When Zr2AlN (R-3m) is calculated with BLYP, the density of states N(E) averaged over approximately EF ± 0.2 eV is 0.397 states/eV per atom and the ⟨vF⟩ is 4.321 10⁵ m/s.

When the (110) surface of L21 ScNi2Al (6.3 Å thin film) is calculated with DFT-HSE06 (remark: doubtful), the density of states N(E) averaged over approximately EF ± 0.2 eV is 0.547 states/eV per atom.

When LaSb2B2N (I4/mmm) is calculated with DFT-PBEsol, the density of states N(E) averaged over approximately EF ± 0.2 eV is 0.300 states/eV per atom, the orientationally averaged unscreened plasma frequency is 6.044 eV, the free-carrier plasma energy in the ab plane is 7.096 eV, the c-axis Drude plasma frequency is 2.981 eV, the orientationally averaged ρλ figure of merit is 12.74 10⁻¹⁶ Ω m² and the basal-plane ρλ is 9.323 10⁻¹⁶ Ω m².

We ran LDA (VWN) on Ni5Al3 (Cmmm) and found that its density of states N(E) averaged over approximately EF ± 0.2 eV is 0.415 states/eV per atom.